Simulation summary

* BaSi7P10 [P1]: DFT-r2SCAN Fröhlich polaron binding energy E_p (hole) 22 meV, electron Fröhlich polaron binding energy 11 meV
* WHfSrO6 [P-31c]: DFT-r2SCAN Sr-projected mean phonon frequency 121 cm⁻¹, Hf-projected mean phonon frequency 151 cm⁻¹, W-projected mean phonon frequency 185 cm⁻¹, O-projected mean phonon frequency 454 cm⁻¹
* CsAlSeS [Cc]: DFT-r2SCAN density 3.40 g/cm3, E_compound − E_competing phases 2 meV/atom, E_coh per atom 3.91 eV atom⁻¹
* Ni56Co29Si15 metallic glass: DFT-r2SCAN (remark: a learned potential made the glass) density 8.253 g/cm3, average CN 12.229, average bond length 2.481 angstrom, energy of formation ΔE_f -0.087 eV atom⁻¹